| formula | space group | functional | result |
|---|---|---|---|
| RuPt | P4/mmm | r²SCAN-L | cell volume V 29.35 Å³; number of formula units Z 1 |
| monoclinic Ta$_{17}$C$_9$N$_{10}$ | C2/m | r2SCAN meta-GGA | cell volume V (Z = 2) 805.7 Å³ |
| trigonal Sr$_2$Ag$_6$In | P-3m1 | r2SCAN meta-GGA | cell volume V 208.5 Å³; number of formula units Z 1 |
| orthorhombic CrAsO$_4$ | Pnma | r²SCAN+U | cell volume V (Z = 4) 269.8 Å³ |
| trigonal Hf$_4$TiS$_6$Se$_4$ | P3m1 | r²SCAN+D3(BJ)-ATM | cell volume V 346.1 Å³; number of formula units Z 1 |
| orthorhombic Ca$_2$FeRu$_3$Si$_2$P$_2$ | Ima2 | DFT (PBEsol) | cell volume V (40 atoms) 624.3 Å³ |
| rhombohedral TaAl | R-3m | DFT (PBE) | cell volume V (hexagonal axes, Z = 3) 104.1 Å³ |
| LaNiPdSnSb | P4/nmm | r2SCAN meta-GGA | cell volume V 212.3 Å³; number of atoms in the cell 10; volume per atom 21.23 Å³ |
| triclinic MnNbF$_6$ | P-1 | r2SCAN meta-GGA | cell volume V (8 atoms) 117.9 Å³; volume per atom 14.74 Å³ |
| monoclinic Li$_8$Sr$_3$Ca$_3$CuP$_3$N$_{12}$ | P2$_1$ | HSE06 hybrid DFT | cell volume V 731.4 Å³; number of atoms in the cell 60 |
| trigonal W$_2$Mo$_2$S$_3$Se$_5$ | P3m1 | PBE+D3(BJ) | cell volume V 226.0 Å³; number of atoms in the cell 12 |
| trigonal Zn$_4$S$_3$Se | P3m1 | RPBE | cell volume V (8 atoms) 174.3 Å³; volume per atom 21.79 Å³ |